Computed values

GaAsSe (Pnma) by a photovoltaic cell's simulation (drift-diffusion, with HSE06's gap and AMSET on r2SCAN's bands) -> laser power converter efficiency at a wavelength of 638 nm 50.2 %, FF under 638 nm laser irradiation 82 %, short-circuit current per unit incident power under 638 nm laser illumination 479 mA/W, V$_{oc}$ under 638 nm laser irradiation 1.28 V